First-principles data

Calculations on Mg₆HgSn (space group P4/mmm, no. 123) with DFT-LDA yield a unit cell volume of 170.2 Å³ and a number of atoms in the cell of 8.

Calculations on wurtzite AlAs (space group P63mc) with MACE-MPA-0 (machine-learned potential) yield a unit cell volume of 94.04 Å³, a number of atoms in the cell of 4 and a volume per atom of 23.51 Å³.